DFT results

Task: estimate the DFT (r2SCAN) result for MnPd₆Tl in I4mm, No. 107.
Answer: volumetric mass density 11.85 g/cm³, energy relative to competing phases 13 meV atom⁻¹, E_coh 4.03 eV/atom and DOS at EF 0.67 per eV per atom

Q: What does DFT (r2SCAN) give for Ba₂Ir₂Zn in Immm, No. 71?
A: The volumetric mass density is 9.62 g/cm³.